With DFT (PBEsol), we obtain for ordered Cs₀.₅Rb₀.₅PbCl₃ (P4/mmm, No. 123) a volume of the conventional unit cell (10 atoms) of 351.4 Å³ and a volume per atom of 35.14 Å³.
Calculations on B1 indium mononitride with DFT (PBEsol) yield a unit cell volume (Z = 4) of 99.92 Å³.
Calculations on Zn₆Pd₂Pt (C2/m, No. 12) with r2SCAN meta-GGA yield a cell volume (18 atoms) of 252.2 Å³.
With DFT (PBEsol), we obtain for Zn₅Hg (P6̄2m, No. 189) a unit-cell volume of 93.37 Å³ and a number of formula units Z of 1.
With DFT (PBE), we obtain for TiTaSi₂ (Cmmm, No. 65) a unit-cell volume (Z = 2) of 122.8 Å³.
Calculations on BiAlSr₂O₆ (P4/mmm, No. 123) with r2SCAN meta-GGA yield a unit cell volume (Z = 1) of 129.3 Å³.
With HISS, we obtain for WNbSi (Pnma, No. 62) a volume of the unit cell (12 atoms) of 183.1 Å³.
With HSE06 hybrid DFT, we obtain for ZnBeCaTe₃ (P3m1, No. 156) a conventional cell volume of 184.5 Å³ and a number of atoms in the cell of 6.